Computed values

Crystal & Symmetry & Method & net spin moment with SOC [μB per formula unit] \\
\hline
Mg$_3$OsO$_6$ & R$\bar{3}$ & r2SCAN meta-GGA & 1.91 \\
Ca$_8$AuSn$_2$ & C2/m & r2SCAN meta-GGA & 0.99 \\
CdNp4O12 & P-1 & r2SCAN meta-GGA & 3.75 \\
Ca$_8$Al$_2$Bi & Immm & r2SCAN meta-GGA & 1.28 \\
Bi5Ga2O12 & C2/m & r2SCAN meta-GGA & 0.97 \\
Cs$_2$UTa$_3$O$_{12}$ & R$\bar{3}$m & r2SCAN meta-GGA & 0.53 \\
LaZnTl & P6$_3$/mmc & r2SCAN meta-GGA & 0.12 \\
La$_3$Al$_2$Sn$_3$ & Cmcm & r2SCAN meta-GGA & 0.83 \\
Y$_{10}$Al$_3$Sb$_3$ & P$\bar{6}$2m & r2SCAN meta-GGA & 1.14 \\